Q: What does PET-OMAD-S (machine-learned potential) give for Nb4Ga2BC (space group P-3m1)?
A: The configurational energy (P-31m ordering taken as zero) is 15.71 meV atom⁻¹.